According to DFT-LDA, ordered GaP0.5Sb0.5 in No. 8 has a conventional cell volume (16 atoms) of 377.5 Å³ and a volume per atom of 23.59 Å³.
At the hybrid DFT (HSE06) level, BiCd4 in No. 164 shows a cell volume (5 atoms) of 124.5 Å³.
According to r2SCAN+U+rVV10, Cl6CsFeY in No. 5 has a cell volume of 590.8 Å³, a number of formula units Z of 2 and a volume per atom of 32.82 Å³.
At the DFT (r2SCAN) level, Ag2Te in P212121 shows a unit cell volume (Z = 4) of 277.4 Å³ and a volume per atom of 23.12 Å³.
At the DFT (PBEsol) level, CoSi in No. 225 shows a unit-cell volume of 97.98 Å³ and a number of atoms in the cell of 8.
According to r2SCAN+rVV10, Tl3CePu2S6 in C2/m has a cell volume (Z = 2) of 655.7 Å³ and a volume per atom of 27.32 Å³.
According to DFT (r2SCAN), K2Ba2SCl4 in P4/nmm has a volume of the conventional unit cell of 569.2 Å³ and a number of atoms in the cell of 18.
At the r2SCAN+U level, Cs3SrNi2F9 in P-3m1 shows a volume of the unit cell (15 atoms) of 248.0 Å³.
According to DFT (r2SCAN), ZrAgGa in P-6m2 has a unit cell volume (Z = 1) of 54.82 Å³.
At the DFT (PBE) level, O6SnTi2 in No. 5 shows a cell volume (Z = 2) of 356.8 Å³ and a volume per atom of 19.82 Å³.
According to optB86b-vdW, Ag2BZn6 in No. 225 has a unit cell volume of 529.8 Å³, a number of formula units Z of 4 and a volume per atom of 14.72 Å³.
At the optB88-vdW level, CaO2Se2W in No. 80 shows a cell volume V (Z = 4) of 484.5 Å³.